β-GaHO$_2$ | DFT-PBE | unit cell volume (8 atoms) 65.92 Å³ | volume per atom 8.240 Å³
Mg$_5$Se$_2$Te$_3$ [C2/m, #12] | PET-OMAD-S (machine-learned potential) | unit cell volume 470.6 Å³ | number of formula units Z 2
cubic F$_6$K$_2$Si [Fm-3m, #225] | MACE-MPA-0 (machine-learned potential) | unit cell volume (Z = 4) 575.7 Å³ | volume per atom 15.99 Å³
WReSe4 [P-6m2] | PBE+D3(BJ) | unit cell volume (Z = 1) 117.7 Å³ | volume per atom 19.62 Å³